Simulation summary

With GGA-PBEsol, we obtain for Hf2SrBa3Se4S4 [#1] a unit-cell volume of 430.6 Å³ and a number of formula units Z of 1.

Calculations on Al4Ga2P3Sb3 [#115] with HSE yield a cell volume (Z = 1) of 294.1 Å³.

Calculations on TaNO [I41md] with OFR2 yield a conventional cell volume (12 atoms) of 157.1 Å³ and a volume per atom of 13.09 Å³.

Calculations on CsRbTlAlO4 [I-4] with r²SCAN yield a unit cell volume of 296.2 Å³, a number of formula units Z of 2 and a volume per atom of 18.51 Å³.

With PET-OMAD-S (machine-learned potential), we obtain for CuCNSe [R3m] a conventional cell volume (hexagonal axes, Z = 3) of 229.2 Å³.

With AM05, we obtain for Hf5Si3 [#193] a unit cell volume (Z = 2) of 288.3 Å³ and a volume per atom of 18.02 Å³.

Calculations on AlAgSiTe4 [#82] with LDA yield a volume of the unit cell of 398.5 Å³ and a number of formula units Z of 2.

With PBE+D3(BJ), we obtain for SnSSe [P63mc] a unit-cell volume (Z = 2) of 137.3 Å³ and a volume per atom of 22.88 Å³.

With r²SCAN, we obtain for Cd6W5V5Ti2 [#38] a cell volume of 612.7 Å³ and a number of atoms in the cell of 36.

Calculations on K3BP2 [#15] with r²SCAN yield a unit-cell volume of 695.3 Å³, a number of formula units Z of 4 and a volume per atom of 28.97 Å³.

Calculations on ScGaCu2O4 [#164] with GGA-PBEsol yield a volume of the conventional unit cell of 94.33 Å³ and a number of atoms in the cell of 8.

With r²SCAN, we obtain for BaCaNdBiO6 [P-1] a cell volume V (Z = 2) of 314.6 Å³.